DFT results

Task: estimate the HSE06 + spin-orbit coupling result for free holes in Ba2 Bi2 Mg1 [Cmc21].
Answer: Seebeck coefficient at 900 K (doping 1e+18 per cm³) 22 μV/K, Seebeck coefficient at 900 K (doping 1e+19 per cm³) 340 μV/K, Seebeck coefficient at 900 K (doping 1e+20 per cm³) 199 μV/K and Seebeck coefficient at 900 K (doping 1e+21 per cm³) 50 μV/K

Task: estimate the r²SCAN+rVV10 result for TaWTeSe3 [Pm].
Answer: shear modulus 31.7 GPa, Young's modulus 77.3 GPa, Poisson ratio 0.22, density 8.87 g/cm³, hydrostatic bulk modulus 35.5 GPa and universal anisotropy index 4.4

Task: estimate the r²SCAN+rVV10 result for Cs2 Na1 Sb2 Sc1 [Ibam].
Answer: energy above hull 0.0 meV/atom, cohesive energy 2.93 eV/atom, density 4.13 g/cm³ and formation energy with spin-orbit coupling -0.853 eV/atom

Q: What does r2SCAN give for Sr2AuIn7 [P-4m2]?
A: The nearest neighbours (In–In) is 2.80 Å, the nearest neighbours (Au–In) is 2.86 Å and the nearest neighbours (Sr–In) is 3.61 Å.